Simulation summary

Crystal	Space group	Functional	Remark	Result
ZrTi2Ag3Zn3In3	#35	DFT-r2SCAN	-	cell volume V 428.3 Å³; number of atoms in the cell 24
hexagonal diamond Si	#194	DFT (LDA)	-	cell volume V 79.69 Å³; number of atoms in the cell 4
AlBNP	#12	rev-vdW-DF2	-	cell volume V 206.4 Å³; number of atoms in the cell 16
FeCo2C	P-3m1	DFT-r2SCAN	-	cell volume V 79.20 Å³; number of formula units Z 2
calcium magnesium telluride (Ca2MgTe3)	#9	MACE-MPA-0 (machine-learned potential)	-	cell volume V (Z = 4) 990.7 Å³
Co-Pd compound CoPd2	#71	DFT (LDA)	-	cell volume V 78.02 Å³; number of formula units Z 2
gallium aluminum oxide (Ga3AlO6)	#2	DFT-HSE06	-	cell volume V 203.6 Å³; number of atoms in the cell 20; volume per atom 10.18 Å³
Ni2NbGe2	I4/mmm	DFT-r2SCAN	-	cell volume V (Z = 2) 138.7 Å³
yttrium manganese aluminum germanide (YMn3AlGe)	#187	DFT-r2SCAN	-	cell volume V (Z = 1) 106.3 Å³
IrAl2	I4/mmm	DFT (LDA)	-	cell volume V (6 atoms) 83.17 Å³
Tl2CN2	#12	rev-vdW-DF2	-	cell volume V 211.9 Å³; number of formula units Z 2; volume per atom 21.19 Å³
zirconium cobalt nitride (ZrCoN2)	#166	SevenNet-0 (machine-learned potential)	not the ground state; doubtful: it relaxed to a cell whose proportions differ from the given one's by over 8%	cell volume V (hexagonal axes) 120.5 Å³; number of formula units Z 3
NiMnPtO5	Cc	r²SCAN+U	-	cell volume V 327.7 Å³; number of formula units Z 4
titanium platinum silicide (TiPtSi2)	#47	AM05	-	cell volume V 55.26 Å³; number of atoms in the cell 4
Mg2GeZnO4	P2/m	DFT-PBE	-	cell volume V 86.35 Å³; number of formula units Z 1
La2W3O12	C222	r²SCAN0	-	cell volume V (Z = 2) 705.8 Å³; volume per atom 20.76 Å³
barium tin copper selenide (BaSnCuSe3)	#11	DFT-r2SCAN	-	cell volume V 326.2 Å³; number of atoms in the cell 12
barium zinc tungsten oxide (Ba2ZnWO6)	#225	BLYP	-	cell volume V (40 atoms) 572.8 Å³; volume per atom 14.32 Å³
Sc-Pt-Zn compound Sc3PtZn2	#164	DFT-r2SCAN	-	cell volume V 108.4 Å³; number of atoms in the cell 6; volume per atom 18.06 Å³
cesium manganese phosphide (CsMnP)	#129	r²SCAN+rVV10	-	cell volume V (6 atoms) 157.9 Å³; volume per atom 26.31 Å³
lutetium platinum phosphide (LuPtP)	#38	DFT-r2SCAN	-	cell volume V (Z = 2) 108.9 Å³
sodium niobium selenide (NaNbSe2)	#194	optB88-vdW	-	cell volume V 167.1 Å³; number of formula units Z 2
Ni-Au-Sn compound Ni5Au2Sn	#139	DFT-PBEsol	-	cell volume V (16 atoms) 209.3 Å³; volume per atom 13.08 Å³
Cd6ZnSb2Te4	#15	r²SCAN+rVV10	-	cell volume V 1653 Å³; number of atoms in the cell 52
Fe-Co-Sn compound Fe4CoSn2	#166	MACE-MPA-0 (machine-learned potential)	-	cell volume V (hexagonal axes) 292.5 Å³; number of formula units Z 3
Cr2WMoN4	Pmm2	DFT-PBEsol	-	cell volume V 72.46 Å³; number of atoms in the cell 8; volume per atom 9.058 Å³
zirconium titanium sulfide (ZrTiS4)	#115	PET-OMat-S (machine-learned potential)	-	cell volume V 118.3 Å³; number of formula units Z 1
V-Ir compound VIr2	#141	DFT-PBEsol	-	cell volume V 327.1 Å³; number of atoms in the cell 24
Zr-Ni-Pt compound Zr2NiPt	#26	MACE-MPA-0 (machine-learned potential)	-	cell volume V 145.8 Å³; number of formula units Z 2
GeSi3	#122	DFT-r2SCAN	-	cell volume V 331.0 Å³; number of atoms in the cell 16
InGa4PSb4	R3m	PET-OMat-S (machine-learned potential)	-	cell volume V (hexagonal axes) 883.4 Å³; number of atoms in the cell 30; volume per atom 29.45 Å³
hafnium tin oxide (HfSn3O8)	#3	DFT-PBEsol	-	cell volume V 143.9 Å³; number of formula units Z 1